Calculated properties

PET-MAD-S 1.6 (machine-learned potential) gives CuPt-ordered In0.5Ga0.5Sb (R3m) an energy relative to the Cm structure of -224.2 meV/atom.